Computed values

At the r²SCAN level, AlCMn3 (Pm-3m, No. 221) shows a Raman efficiency of the strongest peak of 0 ×10⁻⁹ per cm per sr and a Raman scattering efficiency dS/dΩ summed over all modes of 0 ×10⁻⁹ per cm per sr.

According to r²SCAN, AsDy (Fm-3m, No. 225) has a Raman efficiency of the strongest peak of 0 ×10⁻⁹ per cm per sr and a Raman scattering efficiency dS/dΩ summed over all modes of 0 ×10⁻⁹ per cm per sr.